Computed values

At the r²SCAN level, strontium lutetium oxide [No. 62] (temperature: 300) shows a lattice thermal conductivity along c at 300 K by the Boltzmann equation in r2SCAN of 3.86 W/(m K).

At the r²SCAN level, RuRhInSn [Pmmm] shows a mean interband ε2 from 800 to 2500 nm of 25.